Computed values

NaPrTe2 (Fd-3m), Pr on Na's site / r2SCAN+rVV10 with HSE06 band edges (remark: further charges may be stable) / N_unpaired (excluding 4f, q = +2): 0.00 / N_unpaired (excluding 4f, q = +1): 1
CsHoCdTe3 (Cmcm, No. 63), Cd_Ho / r2SCAN+rVV10 with HSE06 band edges (remark: further charges may be stable) / N_unpaired (excluding 4f, q = 0): 1 / N_unpaired (excluding 4f, q = -1): 0.00